Simulation summary

When Ni6Si5 in P21/m is calculated with r²SCAN, the electronic density of states at the Fermi level N(EF) is 0.16 per eV per atom.
We ran r²SCAN on FeOs2Be3 in P63/mmc and found that its electronic density of states at the Fermi level N(EF) is 0.67 per eV per atom.
When Ba5Zn5Ga2 in C2/m is calculated with r²SCAN, the electronic density of states at the Fermi level N(EF) is 0.66 per eV per atom.
We ran r²SCAN on Ti2Pt2In in P42/mnm and found that its electronic density of states at the Fermi level N(EF) is 0.61 per eV per atom.
We ran r²SCAN on La2CuZn in P4/mmm and found that its electronic density of states at the Fermi level N(EF) is 1.05 per eV per atom.
When HfRh4Si2 in Pnma is calculated with r²SCAN, the electronic density of states at the Fermi level N(EF) is 0.43 per eV per atom.
We ran r²SCAN on HfFe4Au in F-43m and found that its electronic density of states at the Fermi level N(EF) is 0.37 per eV per atom.
When Er2Fe17C3 in R-3m is calculated with r²SCAN, the electronic density of states at the Fermi level N(EF) is 0.52 per eV per atom.
When Cu3Ag in P21/m is calculated with r²SCAN, the electronic density of states at the Fermi level N(EF) is 0.29 per eV per atom.
When Hf7S12 in P-1 is calculated with r²SCAN, the electronic density of states at the Fermi level N(EF) is 0.30 per eV per atom.
When Sc3P2Se in P63/mmc is calculated with r²SCAN, the electronic density of states at the Fermi level N(EF) is 0.25 per eV per atom.
When Ti5Ru4Zn in P4/mmm is calculated with r²SCAN, the electronic density of states at the Fermi level N(EF) is 0.21 per eV per atom.
We ran r2SCAN+rVV10 on RuSb4 in C2/c and found that its electronic density of states at the Fermi level N(EF) is 0.033 per eV per atom.
When Cu7Ag in Cmmm is calculated with r²SCAN, the electronic density of states at the Fermi level N(EF) is 0.27 per eV per atom.
We ran r²SCAN on Y3ZrN4 in Cmmm and found that its electronic density of states at the Fermi level N(EF) is 0.15 per eV per atom.
We ran r²SCAN on CaRhPdP2 in I-4m2 and found that its electronic density of states at the Fermi level N(EF) is 0.47 per eV per atom.